Task: estimate the PW91 result for NiFeCo (space group #156) (remark: another spin order may be lower).
Answer: total magnetic moment per formula unit 4.70 μB

Q: What does r2SCAN meta-GGA give for WIn<sub>2</sub>SrTe<sub>6</sub> (space group #2)?
A: The total magnetic moment per formula unit is 0.00 μB.

Q: What does HSE06 hybrid DFT give for GaNi<sub>8</sub>Pt<sub>2</sub> (space group #12) (remark: another spin order may be lower)?
A: The total magnetic moment per formula unit is 6.87 μB.

Q: What does HSE06+D3 give for PbO (space group Cmcm)?
A: The total magnetic moment per formula unit is 0.00 μB.

Task: estimate the r2SCAN meta-GGA result for thortveitite-type Sc<sub>2</sub>Ge<sub>2</sub>O<sub>7</sub>.
Answer: total magnetic moment per formula unit 0.00 μB

Q: What does r2SCAN meta-GGA give for InCdLa<sub>2</sub> (space group #225)?
A: The total magnetic moment per formula unit is 0.87 μB.

Task: estimate the HSE06 hybrid DFT result for Fe<sub>2</sub>Ba<sub>2</sub>O<sub>5</sub> (space group #40).
Answer: total magnetic moment per formula unit 0.00 μB

Q: What does r2SCAN meta-GGA give for La3Cu3Bi2Sb2 (space group I213)?
A: The total magnetic moment per formula unit is 0.00 μB.

Q: What does TASK give for CoZnSe<sub>2</sub> (space group #115)?
A: The total magnetic moment per formula unit is 0.00 μB.

Q: What does r2SCAN meta-GGA give for Ag<sub>2</sub>SiAs<sub>2</sub> (space group #122)?
A: The total magnetic moment per formula unit is 0.00 μB.

Q: What does r2SCAN+U give for HfMg<sub>2</sub>O<sub>4</sub> (space group #227)?
A: The total magnetic moment per formula unit is 0.00 μB.

Q: What does r2SCAN meta-GGA give for Cd<sub>2</sub>HgPt<sub>3</sub> (space group #63)?
A: The total magnetic moment per formula unit is 0.00 μB.

Task: estimate the r2SCAN meta-GGA result for AlAs.
Answer: total magnetic moment per formula unit 0.00 μB

Q: What does r2SCAN meta-GGA give for V<sub>2</sub>Mn<sub>3</sub>Mg<sub>3</sub>S<sub>8</sub> (space group #164)?
A: The total magnetic moment per formula unit is 0.00 μB.

Q: What does r2SCAN+U give for PuLaSr<sub>2</sub>O<sub>6</sub> (space group #14)?
A: The total magnetic moment per formula unit is 0.00 μB.

Q: What does rev-vdW-DF2 give for Bi2SiTe4 (space group R-3m)?
A: The total magnetic moment per formula unit is 0.00 μB.

Task: estimate the r2SCAN+rVV10 result for BaTa2Se4 (space group P-6m2).
Answer: total magnetic moment per formula unit 0.00 μB

Q: What does DFT (PBE) give for cubic perovskite FeBaO<sub>3</sub>?
A: The total magnetic moment per formula unit is 3.66 μB.

Q: What does r2SCAN+U give for MoGa<sub>2</sub>O<sub>6</sub> (space group #2)?
A: The total magnetic moment per formula unit is 0.00 μB.

Task: estimate the r2SCAN meta-GGA result for LiMnIrSb (space group F-43m).
Answer: total magnetic moment per formula unit 4.0 μB

Task: estimate the r2SCAN meta-GGA result for aurivilliusite (Hg<sub>2</sub>OI).
Answer: total magnetic moment per formula unit 0.00 μB

Q: What does r2SCAN+U+rVV10 give for Ni<sub>2</sub>SiO<sub>4</sub> spinel?
A: The total magnetic moment per formula unit is 0.00 μB.

Task: estimate the r2SCAN+U result for TiFeLaCaO<sub>6</sub> (space group #7).
Answer: total magnetic moment per formula unit 0.00 μB

Q: What does r2SCAN meta-GGA give for Pb<sub>2</sub>Ni<sub>2</sub>Np (space group #139)?
A: The total magnetic moment per formula unit is 0.07 μB.